Simulation summary

| Crystal | Symmetry | measured | Method | Hole mass in the heaviest direction [m_e] | Hole density of states mass [m_e] | Effective density of valence states at 300 K [per cm³] |
|---|---|---|---|---|---|---|
| Cu<sub>2</sub>GeSe<sub>3</sub> | Cc, monoclinic | Cu2GeSe3 (Imm2): hole mass 0.4 m_e | HSE06+SOC | 1.5 | 0.59 | 1.1e+19 |
| Ba<sub>5</sub>Bi<sub>2</sub>O<sub>2</sub> | P4/mmm, tetragonal | - | HSE06+SOC | 0.42 | 0.16 | 1.6e+18 |
| CuHgInTe3 | Cm | - | HSE06+SOC | 0.80 | 0.36 | 5.5e+18 |